Computed values

Si3C in P3m1 was studied in Tersoff (force field), where its volume per atom equals 14.5 A^3/atom.
TiPd2Cu in Pmmn was studied in DFT-r2SCAN, where its volume per atom equals 14.1 A^3/atom.
Within DFT-HSE06, CsAuH2 in R-3m is found to have a volume per atom of 30.3 A^3/atom.
Within DFT-r2SCAN, Y6Ag2In in Immm is found to have a volume per atom of 28.3 A^3/atom.